We ran DFT-r2SCAN on Rb3Lu2(AsO4)3 (space group C2/c) and found that its cell volume (Z = 4) is 1229 Å³.
We ran r2SCANh on MnF2 (space group Pbcn) and found that its cell volume V (Z = 4) is 152.8 Å³.
When rhombohedral Li2TaNbO6 (space group R-3) is calculated with vdW-DF-C09, the unit cell volume (hexagonal axes) is 319.1 Å³ and the number of formula units Z is 3.
We ran r2SCAN+rVV10 on trigonal Pt5Ag7 (space group P-3m1) and found that its conventional cell volume (Z = 1) is 191.4 Å³ and its volume per atom is 15.95 Å³.